PET-OMAD-S (machine-learned potential) gives GeSi₃C₄ [Cm] a cell volume (16 atoms) of 171.5 Å³.
DFT-PBE gives MgZn₂O₃ [Cmc2₁] a unit cell volume of 296.0 Å³, a number of formula units Z of 4 and a volume per atom of 12.33 Å³.
DFT-r2SCAN gives LaIrAl [P4/nmm] a unit cell volume of 130.7 Å³ and a number of formula units Z of 2.
DFT-r2SCAN predicts that BaRh2Si2 [Fddd] has a unit cell volume (Z = 8) of 826.0 Å³ and a volume per atom of 20.65 Å³.
DFT-PBEsol predicts that NiSi2 [Pnnm] has a unit cell volume (6 atoms) of 80.20 Å³ and a volume per atom of 13.37 Å³.
PET-OMat-S (machine-learned potential) predicts that GdCu₄In [F4̄3m] has a unit cell volume (Z = 4) of 383.5 Å³.
DFT-r2SCAN predicts that potassium pyrosulfate [Imm2] has a unit-cell volume of 358.6 Å³, a number of formula units Z of 2 and a volume per atom of 16.30 Å³.
DFT-PBEsol predicts that Ca3Al2As4 [C2/c] has a conventional cell volume of 850.0 Å³, a number of formula units Z of 4 and a volume per atom of 23.61 Å³.
DFT-PBE predicts that Sc₃Ru₂CoGe₃ [Amm2] has a conventional cell volume (Z = 2) of 289.6 Å³ and a volume per atom of 16.09 Å³.
SevenNet-0 (machine-learned potential) predicts that hexagonal close-packed silver has a unit cell volume of 36.19 Å³ and a number of atoms in the cell of 2.
optPBE-vdW predicts that PdAuAgSn [I4̄m2] has a volume of the unit cell of 149.4 Å³, a number of formula units Z of 2 and a volume per atom of 18.67 Å³.
PET-OMat-S (machine-learned potential) predicts that AuCd₃ [Pm3̄m] has a unit-cell volume (4 atoms) of 82.61 Å³ and a volume per atom of 20.65 Å³.
revTPSS gives Be2AuGaSe4 [I-42m] a unit cell volume of 329.8 Å³, a number of atoms in the cell of 16 and a volume per atom of 20.61 Å³.
DFT-PBEsol gives La₂YAlO₆ [Fm3̄m] a unit cell volume (40 atoms) of 510.9 Å³ and a volume per atom of 12.77 Å³.
PBE+U predicts that EuCa₂InN₃ [Cmcm] has a cell volume of 503.7 Å³ and a number of formula units Z of 4.
r²SCAN+rVV10 predicts that Na₂LaInI₆ [R3] has a cell volume V (hexagonal axes, 30 atoms) of 1244 Å³.
DFT-r2SCAN predicts that Ti₄Mn₂Rh₄Au₂Al₃Ga [Fmm2] has a unit cell volume (64 atoms) of 906.5 Å³ and a volume per atom of 14.16 Å³.
DFT-r2SCAN gives ScMgMnCo₃ [R3m] a cell volume (hexagonal axes, Z = 3) of 255.2 Å³.
DFT-PBE gives Nb₂Co₃Ag [R3̄m] a unit-cell volume (hexagonal axes, 18 atoms) of 257.5 Å³ and a volume per atom of 14.31 Å³.
MS1 predicts that zirconium monoarsenide [R3m] has a conventional cell volume (hexagonal axes) of 243.8 Å³ and a number of atoms in the cell of 12.
DFT-PBEsol predicts that Mn2Pd3Au3 [Pmmm] has a unit cell volume (8 atoms) of 122.1 Å³.
r²SCAN0 predicts that BaSr₂₃Zr₄O₃₂ [Cmmm] has a conventional cell volume (120 atoms) of 2081 Å³.
DFT-r2SCAN predicts that Pa₂N₃Te [P4/nmm] has a unit cell volume of 230.9 Å³, a number of formula units Z of 2 and a volume per atom of 19.24 Å³.
DFT-r2SCAN predicts that Ba₂AgIn₄Ga₃ [P4̄m2] has a cell volume (10 atoms) of 263.7 Å³ and a volume per atom of 26.37 Å³.